formula	symmetry	case	method	result
difluorophenol	P212121	-	hybrid DFT (HSE06)	calculated least direct gap 5.42 eV; calculated band gap with spin-orbit coupling 5.34 eV
GaHf6N3	P21/m	-	DFT (r2SCAN)	resistivity times mean free path along worst axis 52.2 ×10⁻¹⁶ Ω m²
orthorhombic RuAl2(111) on cubic RuSi(100)	-	-	r²SCAN+rVV10	work of separation 3.39 J/m²; shortest distance across 2.39 Å; interface dipole -0.359 eV
Sr3Ge2B6O16	P-1	absolute temperature 300 K	DFT (r2SCAN)	lattice thermal conductivity 3.4 W/(m K); isotopically pure lattice thermal conductivity 3.4 W/(m K); lattice thermal conductivity in 100 nm grains 2.6 W/(m K); lattice thermal diffusivity 1.5 mm²/s; isochoric heat capacity 2.29 MJ/(m³ K); heat capacity weighted anharmonic linewidth percent of frequency 1.7